Simulation summary

We ran r²SCAN on triclinic BaMg3Al2Si2O10F2 [P-1] and found that its magnetic moment is 0.00 μB/formula unit. We ran r²SCAN on KSr2PCl2 [P63/mmc] and found that its magnetic moment is 0.00 μB/formula unit.